Simulation summary

Crystal; Space group; Method; Conventional cell volume [Å³]; Number of atoms in the cell
CoAgZn6; Pmm2; r²SCAN; 110.6; 8